First-principles data

CoSi2(111)/single-layer SnS2 junction by r2SCAN+rVV10 -> Wad (unrelaxed) 0.862 J m-2, monolayer–substrate separation 2.19 Å, work function Φ of the contact 5.14 eV